First-principles data

Task: estimate the HSE06 result for a native Al interstitial (Al_i) in Al4TiO8 (C2/m).
Answer: (3+/2+) level relative to the valence band maximum 3.19 eV and (3+/2+) level's depth below the conduction band minimum 0.99 eV

Task: estimate the r²SCAN result for MoCrRh5Pt (Amm2).
Answer: E_form -0.21 eV atom⁻¹

Q: What does r²SCAN give for Pt on InGaP2(110)?
A: The specific interfacial energy is -1.47 J/m2.

Q: What does r²SCAN give for Sc2MnPd (P4/mmm)?
A: The shear elastic modulus is 36.9 GPa, the modulus of elasticity is 96.5 GPa, the Poisson's ratio is 0.31, the density is 5.66 g/cm^3, the bulk modulus is 84.4 GPa and the A^U is 0.22.

Q: What does mBEEF give for WMoIr2Co4 (Amm2)?
A: The E_form is -0.13 eV atom⁻¹.

Q: What does r²SCAN+rVV10 give for Na2Th2In2N (P-3m1)?
A: The magnetization M is 0.00 Bohr magnetons per atom.

Q: What does r²SCAN+rVV10 give for Mg6AsPN2 (I-42m)?
A: The magnetization M is 0.00 Bohr magnetons per atom.

Task: estimate the r²SCAN result for Rh3Ga2Al2 (R-3m).
Answer: number of electrons in occupied 3p states per Al atom 1.9 and occupied Al 3p band center relative to the Fermi level -4.17 eV

Task: estimate the HSE06 with spin–orbit coupling result for electrons in Sr2Ca2As2O (I4/mmm).
Answer: Seebeck coefficient S at T = 300 K and doping concentration 1e+18 cm⁻³ -351 μV K⁻¹, Seebeck coefficient S at T = 300 K and doping concentration 1e+19 cm⁻³ -166 μV K⁻¹ and Seebeck coefficient S at T = 300 K and doping concentration 1e+20 cm⁻³ -48 μV K⁻¹

Task: estimate the r²SCAN result for Sc2CuGe (P2_1/m).
Answer: bulk modulus B 94 GPa

Task: estimate the HSE06 result for Ni3Mn2Ti(PO4)6 (P1).
Answer: size of the largest magnetic moment inside any manganese atomic sphere 3.45 μ_B, size of the largest magnetic moment inside any nickel atomic sphere 1.79 μ_B and size of the largest magnetic moment inside any oxygen atomic sphere 0.39 μ_B

Task: estimate the r²SCAN+rVV10 result for CsLi2Bi (Pmmn) (remark: doubtful: it includes the strain energy of another functional's geometry).
Answer: E_form -0.63 eV atom⁻¹

Task: estimate the r²SCAN result for Ti3PdO (I4/mcm).
Answer: μ_0M_s 0.23 T and spin polarisation P(E_F) 19 %

Task: estimate the r²SCAN result for Ca6GeSi2 (Immm).
Answer: Ca 3d partial density of states at the Fermi level per eV per Ca atom 0.12, Ge 4s partial density of states at the Fermi level per eV per Ge atom 0.021, Ge 4p partial density of states at the Fermi level per eV per Ge atom 0.16 and Si 3p partial density of states at the Fermi level per eV per Si atom 0.11

Q: What does r²SCAN+rVV10 give for C8H7NO3S (P2_1/m)?
A: The elastic stiffness constant C44 is 4.3 GPa, the elastic stiffness constant C55 is 3.3 GPa, the elastic stiffness constant C66 is 4.6 GPa, the elastic stiffness constant C15 is 1.2 GPa, the elastic stiffness constant C25 is 0.1 GPa and the elastic stiffness constant C35 is 1.6 GPa.

Task: estimate the r²SCAN result for Y2MgCu3Ga4 (P-4m2).
Answer: main component V_zz of the EFG tensor at Y 4.95 ×10²¹ V/m², asymmetry parameter η of the Y EFG tensor 0.28, main component V_zz of the EFG tensor at Mg -0.61 ×10²¹ V/m², asymmetry parameter η of the Mg EFG tensor 0.00, Mg NQCC (absolute value) 2.92 MHz and max. NQR freq. (Mg) 0.877 MHz